{"compound": "Fe2CoNi", "space_group": "P4/mmm", "method": "DFT-LDA", "unit-cell volume (Z = 1) [Å³]": 42.32}
{"compound": "CuPt-ordered InAlP2", "space_group": "R3m, #160", "method": "DFT (PBEsol)", "unit-cell volume (hexagonal axes) [Å³]": 273.7, "number of formula units Z": 3}
{"compound": "CsBeSbF6", "space_group": "P21, #4", "method": "r2SCAN meta-GGA", "unit-cell volume [Å³]": 332.8, "number of formula units Z": 2}
{"compound": "Fe4Mo3O15", "space_group": "P3, #143", "method": "r²SCAN+U", "unit-cell volume [Å³]": 375.8, "number of atoms in the cell": 22}
{"compound": "ZnIn2Te2Se2", "space_group": "C2, #5", "method": "r2SCAN meta-GGA", "unit-cell volume [Å³]": 434.4, "number of atoms in the cell": 14}
{"compound": "Sc7CrO12", "space_group": "C2/c, #15", "method": "HSE06 hybrid DFT", "unit-cell volume (80 atoms) [Å³]": 928.0}
{"compound": "SrAgIrGe2", "space_group": "I-4m2, #119", "method": "r2SCAN meta-GGA", "unit-cell volume (10 atoms) [Å³]": 201.3}
{"compound": "HfTiN2F2", "space_group": "P-4m2", "method": "SevenNet-l3i5 (machine-learned potential)", "unit-cell volume [Å³]": 66.10, "number of formula units Z": 1, "volume per atom [Å³]": 11.02}